Computed values

Ni6Ge2Si [P-6] by PBEsol -> volume of the conventional unit cell 101.4 Å³, number of formula units Z 1
WSeBr4 [I4] by r2SCAN+rVV10 -> conventional cell volume (12 atoms) 375.2 Å³
BaLaCuO3 [Cmcm] by r2SCAN -> cell volume V (Z = 4) 456.0 Å³, volume per atom 19.00 Å³
Y8Zr4Co5Al [Immm] by r2SCAN -> unit cell volume (36 atoms) 819.4 Å³, volume per atom 22.76 Å³
barium lanthanum zinc silicide (BaLaZn2Si2) [C2/m] by PBEsol -> volume of the conventional unit cell 284.6 Å³, number of atoms in the cell 12, volume per atom 23.71 Å³
NbW3Se4Te4 [Pm] by optB88-vdW -> cell volume V 296.7 Å³, number of formula units Z 1, volume per atom 24.72 Å³
Hf7ZrFe2Ni2As4 [Cm] by PET-OMat-S (machine-learned potential) -> conventional cell volume 556.6 Å³, number of formula units Z 2, volume per atom 17.39 Å³
Y2(OH)2F4·3H2O [C2/m] by r2SCAN+rVV10 -> unit cell volume (Z = 4) 693.9 Å³